Computed values

Q: What does r2SCAN meta-GGA give for Ba3ReO2N3 (space group No. 12)?
A: The total spin moment is 0.00 μB per formula unit.

Q: What does r2SCAN meta-GGA give for Ti2Mo (space group I4/mmm) (remark: the magnetic order is undecided)?
A: The total spin moment is 0.9 μB per formula unit.

Q: What does r2SCAN+rVV10 give for As2S3 (space group P21)?
A: The total spin moment is 0.00 μB per formula unit.

Task: estimate the r2SCAN+U result for Lu2Mn2O5 (space group No. 63).
Answer: total spin moment 0.00 μB per formula unit

Task: estimate the r2SCAN meta-GGA result for Nb3RuAs8 (space group No. 8).
Answer: total spin moment 0.00 μB per formula unit

Q: What does optB86b-vdW give for POBrCl4 (space group No. 8)?
A: The total spin moment is 0.00 μB per formula unit.

Task: estimate the HSE06 hybrid DFT result for CuMg2NiO4 (space group No. 74).
Answer: total spin moment 3.00 μB per formula unit

Task: estimate the r2SCAN meta-GGA result for Cs6K3Al3H4F14 (space group No. 71).
Answer: total spin moment 0.00 μB per formula unit

Q: What does SCAN give for PtRhCo2 (space group R-3m) (remark: another spin order may be lower)?
A: The total spin moment is 4.92 μB per formula unit.

Task: estimate the r2SCAN meta-GGA result for TiVMnFe (space group No. 216).
Answer: total spin moment 1.06 μB per formula unit

Q: What does r2SCAN meta-GGA give for Ni3GaB2 (space group C2/m)?
A: The total spin moment is 0.00 μB per formula unit.

Q: What does rev-vdW-DF2 give for SnSbSe (space group No. 12)?
A: The total spin moment is 0.00 μB per formula unit.